* diamond cubic Si [Fd-3m], Zn on Si's site next to Zn on Si's site: DFT (r2SCAN) binding energy (positive if they attract) (Zn_Si(0) + Zn_Si(0) → Zn_Si–Zn_Si(0)) 1.42 eV, binding energy (positive if they attract) (Zn_Si(-1) + Zn_Si(0) → Zn_Si–Zn_Si(-1)) 1.40 eV, binding energy (positive if they attract) (Zn_Si(-1) + Zn_Si(-1) → Zn_Si–Zn_Si(-2)) 1.11 eV
* Ag₃Au₄ [No. 139]: DFT (r2SCAN) absorption of a small sphere in water (400 to 700 nm) 34 μm²/μm³, absorption of a small sphere in water (700 to 1350 nm) 1.1 μm²/μm³
* BaAuInGa₂ [No. 44]: DFT-PBEsol energy of formation -0.54 eV per atom
* 2H-tantalum(IV) sulfide [No. 194], +3% strain applied along the [11-20] axis: BEEF-vdW lowest optical phonon at the zone centre (negative if imaginary) 13.79 cm⁻¹
* magnesium hafnate (MgHfO₃) [No. 99]: rSCAN (remark: doubtful) hole mass (harmonic mean over directions) 1.723 m_e
* wurtzite gallium(III) nitride, In at the Ga position, under the most favorable growth conditions for the defect: r²SCAN with HSE06 band edges formation energy with Fermi level at valence band top (charge 0) 1.31 eV
* Ti₃Mn₂H₂ [No. 139], u: 7.1, j: 1.0, double counting: fixed, bands: r2scan, kelvin: 600: r²SCAN+DMFT at 600 K with U = 7.1 eV, J = 1 eV and a fixed double counting, paramagnetic paramagnet's gap by DMFT 0.0 eV, paramagnet's largest lasting local moment along one axis by DMFT 1.17 μB, largest instantaneous local moment along one axis by DMFT 2.43 μB
* Na4Sm3TmS8 [R-3m]: DFT (r2SCAN) electron mass (in the ab plane) 0.58 m_e, electron mass (along c) 0.86 m_e
* YCu₆Al₆ [No. 71]: DFT (r2SCAN) energy of formation -0.39 eV per atom
* Hg₅Se₄S(10-11) surface [No. 160], outermost layer Hg, subsurface Se, Hg, Se, Hg and S and, on the other side, outermost layer Se, subsurface Hg, Se, Hg and S: r²SCAN+rVV10 mean surface energy 0.36 J/m², mean tensile surface stress averaged over directions 0.2 N/m
* a-N₀.₅₇₁₄Si₀.₄₂₈₆, Rh at the Si position: hybrid DFT (HSE06) (remark: this method missed its lab check in oxides; a learned potential made the glass) standard deviation over sites of the vertical level above valence band (charge -3 to -2) 0.74 eV
* YNi₄Zn [No. 65]: DFT (r2SCAN) interband ε2 (0.5 eV) 72, interband ε2 (0.75 eV) 62, interband ε2 (1 eV) 39, interband ε2 (1.25 eV) 31, interband ε2 (1.5 eV) 25, interband ε2 (2 eV) 21